{"compound": "Cr2MoSi", "space_group": "Ama2", "method": "HSE12s+SOC", "cell volume (16 atoms) [Å³]": 193.8, "volume per atom [Å³]": 12.11}
{"compound": "rhombohedral potassium lead magnesium iodide K2PbMgI6", "space_group": "R3", "method": "r²SCAN+rVV10", "cell volume (hexagonal axes, 30 atoms) [Å³]": 1276}